Calculated properties

Calculations on Cs2Li2Se4Ti (C222) with r2SCAN+rVV10 shifted to the HSE06 gap yield an E_onset (direct absorption, α = 1/μm) of 3.17 eV, a calculated onset–gap separation (E_onset − E_gap) of 0.32 eV, an E_onset (direct absorption, α = 10/μm) of 3.45 eV, a direct optical absorption coefficient α at λ = 589 nm of 0.00 per μm and an ideal PCE at 0.5 μm absorber thickness (direct transitions only) of 2.9 %.

Calculations on C17H13FO2 (P-1) with r2SCAN+rVV10 shifted to the HSE06 gap yield an E_onset (direct absorption, α = 1/μm) of 3.38 eV, a calculated onset–gap separation (E_onset − E_gap) of 0.03 eV, an E_onset (direct absorption, α = 10/μm) of 3.44 eV, a direct optical absorption coefficient α at λ = 589 nm of 0.00 per μm and an ideal PCE at 0.5 μm absorber thickness (direct transitions only) of 1.6 %.